Calculated properties

We ran HSE on Ba2YF7 (C2/c) and found that its calculated direct gap E_g^dir is 9.25 eV and its calculated band gap with SOC is 9.21 eV.
When NbP₂Se₈ (No. 118) is calculated with HSE, the calculated direct gap E_g^dir is 1.78 eV and the calculated band gap with SOC is 1.72 eV.
We ran HSE on CoMnCr₄S₈ (No. 216) and found that its calculated direct gap E_g^dir is 2.31 eV.
When K₂CaHgCl₆ (No. 146) is calculated with HSE, the calculated direct gap E_g^dir is 4.42 eV, the calculated band gap with SOC is 4.17 eV and the calculated direct band gap with SOC is 4.39 eV.
We ran HSE on GeRe2O6 (P-31m) and found that its calculated direct gap E_g^dir is 1.08 eV.
When CeBr2Cl (Cmcm) is calculated with HSE, the calculated direct gap E_g^dir is 4.23 eV.
We ran HSE on CuMgAuO₄ (No. 74) and found that its calculated direct gap E_g^dir is 1.93 eV, its calculated band gap with SOC is 1.42 eV and its calculated direct band gap with SOC is 1.87 eV.
When C₁₀H₄S₄ (No. 20) is calculated with HSE, the calculated direct gap E_g^dir is 3.99 eV and the calculated band gap with SOC is 3.99 eV.
We ran HSE on MnIF (No. 14) and found that its calculated direct gap E_g^dir is 4.38 eV and its calculated band gap with SOC is 4.24 eV.
When LiGdCr2O8 (I-4m2) is calculated with HSE, the calculated direct gap E_g^dir is 3.46 eV.
When Cr(NH₃)₂HP₂O₇·3H₂O (No. 2) is calculated with HSE, the calculated direct gap E_g^dir is 5.87 eV.
When KAgAu₂F₈ (No. 82) is calculated with HSE, the calculated direct gap E_g^dir is 3.16 eV, the calculated band gap with SOC is 3.07 eV and the calculated direct band gap with SOC is 3.16 eV.
We ran HSE on LiO₂ (No. 61) and found that its calculated direct gap E_g^dir is 1.84 eV and its calculated band gap with SOC is 1.84 eV.
When SnVF5 (Immm) is calculated with HSE, the calculated direct gap E_g^dir is 3.47 eV and the calculated band gap with SOC is 3.42 eV.
When Rb2AgBr3 (Pnma) is calculated with HSE, the calculated direct gap E_g^dir is 4.02 eV and the calculated band gap with SOC is 3.95 eV.
When NaBa₂AlO₄ (No. 198) is calculated with HSE, the calculated direct gap E_g^dir is 4.35 eV.